With r²SCAN, we obtain for Zn2CrSr2As2O2 (space group I4/mmm) a density of 5.68 g/cm³ and a cohesive energy of 3.98 eV/atom.